CuCoScF$_{7}$ (copper cobalt scandium fluoride) (P2$_{1}$/c, #14); r2SCAN+U; unit cell volume (Z = 4) 489.2 Å³
CaSiSe$_{3}$ (Pm-3m, #221); GAM; unit cell volume 120.5 Å³; number of formula units Z 1; volume per atom 24.09 Å³
AlO(CNO) (Pmmn); r2SCAN+D4; unit cell volume (Z = 2) 124.4 Å³
C$_{12}$H$_{4}$I$_{4}$O$_{2}$S$_{4}$ (P-1, #2); r2SCAN+rVV10; unit cell volume 431.4 Å³; number of atoms in the cell 26
ThB$_{2}$C (R-3m, #166); r2SCAN+rVV10; unit cell volume (hexagonal axes) 444.6 Å³; number of formula units Z 9
intermetallic ScNb$_{2}$Al$_{4}$ (I4/mmm, #139); SevenNet-0 (machine-learned potential); unit cell volume (Z = 2) 253.2 Å³; volume per atom 18.08 Å³
La$_{4}$Y$_{3}$AlO$_{12}$ (lanthanum yttrium aluminum oxide) (P-1, #2); PET-OMAD-S (machine-learned potential); unit cell volume (Z = 1) 284.9 Å³; volume per atom 14.24 Å³
intermetallic UIrPb$_{2}$ (Immm, #71); PBEsol; unit cell volume 778.7 Å³; number of atoms in the cell 32
PbRu$_{2}$SnO$_{6}$ (lead ruthenium tin oxide) (P4/mmm, #123); LDA; unit cell volume 117.0 Å³; number of formula units Z 1
MgCdPu2O8 (Cmmm); r²SCAN; unit cell volume 313.9 Å³; number of formula units Z 2
intermetallic NaMg$_{32}$Pt$_{16}$Sn$_{15}$ (Fmm2, #42); PBEsol; unit cell volume (Z = 4) 4961 Å³
La2CCl (R-3m); PBEsol; unit cell volume (hexagonal axes) 271.9 Å³; number of formula units Z 3; volume per atom 22.66 Å³